Calculated properties

Q: What does r2SCAN meta-GGA give for rhombohedral PtP in No. 166 (ε_biax = -1.5% in the (0001) plane)?
A: The volume is 16.3 Å³ per atom.